First-principles data

ordered Sn$_{0.5}$Si$_{0.5}$O$_2$ (space group I4$_1$/amd, no. 141); PBEsol; C$_{13}$: 144.9 GPa; C$_{33}$: 440.9 GPa; C$_{44}$: 85.29 GPa; ν (Hill average): 0.309; v$_L$ (polycrystal): 7.744 km s⁻¹; polycrystalline shear wave velocity: 4.069 km s⁻¹